DFT results

According to r²SCAN, Sr2AgAu6Zn [C2/m] has an imaginary part of the interband dielectric function at 3 eV of 6.2 and an imaginary part of the interband dielectric function at 5 eV of 4.5.
According to r²SCAN, La2CuAu2 [C2/m] has an imaginary part of the interband dielectric function at 0.5 eV of 82, an imaginary part of the interband dielectric function at 0.75 eV of 53, an imaginary part of the interband dielectric function at 1 eV of 44, an imaginary part of the interband dielectric function at 1.25 eV of 33, an imaginary part of the interband dielectric function at 1.5 eV of 21 and an imaginary part of the interband dielectric function at 2 eV of 11.
According to r2SCAN+rVV10, Y4SnTe3 [Cmmm] has an imaginary part of the interband dielectric function at 3 eV of 6.2 and an imaginary part of the interband dielectric function at 5 eV of 8.6.
At the r²SCAN level, BaLaZn2Si2 [P-3m1] shows an imaginary part of the interband dielectric function at 0.5 eV of 14, an imaginary part of the interband dielectric function at 0.75 eV of 5.1, an imaginary part of the interband dielectric function at 1 eV of 6.6, an imaginary part of the interband dielectric function at 1.25 eV of 16, an imaginary part of the interband dielectric function at 1.5 eV of 19 and an imaginary part of the interband dielectric function at 2 eV of 16.